Simulation summary

At the PBEsol level, In$_{6}$ScBN$_{8}$ (space group #111) shows a volume of the unit cell (Z = 1) of 219.6 Å³. According to PET-OMAD-S+D3(BJ) (machine-learned potential), Mg$_{4}$Zn$_{2}$S$_{4}$TeSe (space group #8) has a unit-cell volume (24 atoms) of 544.3 Å³ and a volume per atom of 22.68 Å³. At the GFN1-xTB (tight binding) level, InGa$_{2}$N$_{3}$ (space group #186) shows a unit-cell volume (Z = 2) of 171.4 Å³ and a volume per atom of 14.28 Å³. According to PBE+D3(BJ), PbSnO2 (space group Pmma) has a unit-cell volume (Z = 2) of 152.5 Å³. At the r2SCAN level, TiMoS$_{3}$ (space group #11) shows a unit-cell volume of 169.7 Å³, a number of atoms in the cell of 10 and a volume per atom of 16.97 Å³. According to rev-vdW-DF2, trigonal ordered ReS1.5Se0.5 (space group P3m1, trigonal) has a volume of the conventional unit cell of 108.4 Å³, a number of atoms in the cell of 6 and a volume per atom of 18.06 Å³. According to SCAN, HfSiO$_{4}$ (space group #216) has a cell volume of 542.5 Å³, a number of atoms in the cell of 24 and a volume per atom of 22.60 Å³. According to HSE06, Li2Zn3Ge3O4N4 (space group P-4) has a volume of the unit cell of 176.8 Å³, a number of formula units Z of 1 and a volume per atom of 11.05 Å³. According to PBEsol, LaZr$_{2}$Ga$_{2}$ (space group #139) has a cell volume (10 atoms) of 228.2 Å³. According to r²SCAN+rVV10, HfZrSe$_{2}$S$_{4}$ (space group #6) has a unit cell volume of 346.1 Å³, a number of formula units Z of 2 and a volume per atom of 21.63 Å³. According to r2SCAN, Sc$_{2}$Au$_{2}$CuAg (space group #139) has a volume of the conventional unit cell (24 atoms) of 421.0 Å³. According to r2SCAN, ThAl$_{2}$Si (space group #164) has a unit cell volume of 176.0 Å³ and a number of atoms in the cell of 8. At the r2SCAN level, Hf$_{3}$RuIr$_{2}$ (space group #65) shows a unit cell volume of 413.5 Å³ and a number of atoms in the cell of 24. According to GFN1-xTB (tight binding), ordered Ga$_{0.25}$Al$_{0.75}$As (space group #6) has a unit cell volume of 177.9 Å³, a number of atoms in the cell of 8 and a volume per atom of 22.24 Å³. At the r²SCAN+rVV10 level, LaCuTe$_{2}$ (space group #14) shows a cell volume V (Z = 4) of 445.0 Å³. According to PET-OMat-S (machine-learned potential), PbSnSSe (space group #123) has a volume of the unit cell of 110.2 Å³ and a number of formula units Z of 1. At the MACE-MPA-0+D3(BJ) (machine-learned potential) level, Bi$_{2}$InS$_{4}$Cl (space group #12) shows a unit cell volume (Z = 2) of 362.8 Å³ and a volume per atom of 22.67 Å³. At the r2SCAN level, LiGaS2 (space group I-42d) shows a conventional cell volume (Z = 4) of 318.9 Å³. According to r2SCAN, BaHgSnTe4 (space group I-4) has a unit cell volume of 551.7 Å³ and a number of formula units Z of 2. At the PBEsol level, Cu$_{2}$ScAl$_{3}$O$_{8}$ (space group #166) shows a volume of the unit cell (hexagonal axes) of 418.7 Å³, a number of formula units Z of 3 and a volume per atom of 9.968 Å³. At the PBEsol level, TiCu$_{2}$Ga (space group #225) shows a volume of the conventional unit cell of 209.2 Å³, a number of formula units Z of 4 and a volume per atom of 13.07 Å³. At the SevenNet-0 (machine-learned potential) level, Sc$_{2}$GaAl$_{2}$Sb$_{5}$ (space group #44) shows a cell volume (Z = 2) of 644.8 Å³ and a volume per atom of 32.24 Å³. At the r2SCAN level, Ti$_{6}$CuGa$_{2}$ (space group #189) shows a cell volume of 144.6 Å³, a number of formula units Z of 1 and a volume per atom of 16.07 Å³. According to vdW-DF, ordered GaAs$_{0.4}$Sb$_{0.6}$ (space group #160) has a unit cell volume (hexagonal axes) of 889.8 Å³, a number of atoms in the cell of 30 and a volume per atom of 29.66 Å³.